Computed values

1. monoclinic Ca2Bi2O5 (space group P21/c, monoclinic), holes: HSE06+SOC thermoelectric power (TEP) at 300 K with doping of 1e+18 per cubic centimetre 536 μV K⁻¹, thermoelectric power (TEP) at 300 K with doping of 1e+19 per cubic centimetre 342 μV K⁻¹, thermoelectric power (TEP) at 300 K with doping of 1e+20 per cubic centimetre 175 μV K⁻¹, thermoelectric power (TEP) at 300 K with doping of 1e+21 per cubic centimetre 48 μV K⁻¹
2. PrRh3C (space group Pm-3m), electrons: r2SCAN+SOC (remark: The undoped crystal's own electrons and holes change the coefficient by 10 μV/K or more up to 10²¹ per cm³ at 300 K, up to 10²¹ at 600 K and up to 10²¹ at 900 K, and the second set's often at heavier doping and lower temperature too. Those values hang on the overlap, and on giving electrons and holes the same relaxation time. r2SCAN can close a real gap. In the DFT code and without spin-orbit coupling, HSE06 gives these bands no gap) thermoelectric power (TEP) at 300 K with doping of 1e+18 per cubic centimetre -6 μV K⁻¹, thermoelectric power (TEP) at 300 K with doping of 1e+19 per cubic centimetre -6 μV K⁻¹, thermoelectric power (TEP) at 300 K with doping of 1e+20 per cubic centimetre -6 μV K⁻¹, thermoelectric power (TEP) at 300 K with doping of 1e+21 per cubic centimetre -7 μV K⁻¹
3. Ag5InF8 (space group C2/m), electrons: HSE06+SOC thermoelectric power (TEP) at 300 K with doping of 1e+18 per cubic centimetre -402 μV K⁻¹, thermoelectric power (TEP) at 300 K with doping of 1e+19 per cubic centimetre -211 μV K⁻¹, thermoelectric power (TEP) at 300 K with doping of 1e+20 per cubic centimetre -68 μV K⁻¹
4. rhombohedral Rb2PbCr2O8 (space group R-3m, rhombohedral), holes: r2SCAN+SOC (remark: The holes are so heavy that they may hop rather than move in bands, which the calculation assumes) thermoelectric power (TEP) at 300 K with doping of 1e+18 per cubic centimetre 774 μV K⁻¹, thermoelectric power (TEP) at 300 K with doping of 1e+19 per cubic centimetre 576 μV K⁻¹, thermoelectric power (TEP) at 300 K with doping of 1e+20 per cubic centimetre 377 μV K⁻¹, thermoelectric power (TEP) at 300 K with doping of 1e+21 per cubic centimetre 178 μV K⁻¹
5. hexagonal K6MgO4 (space group P63mc, hexagonal), holes: r2SCAN+SOC thermoelectric power (TEP) at 300 K with doping of 1e+18 per cubic centimetre 650 μV K⁻¹, thermoelectric power (TEP) at 300 K with doping of 1e+19 per cubic centimetre 452 μV K⁻¹, thermoelectric power (TEP) at 300 K with doping of 1e+20 per cubic centimetre 257 μV K⁻¹, thermoelectric power (TEP) at 300 K with doping of 1e+21 per cubic centimetre 81 μV K⁻¹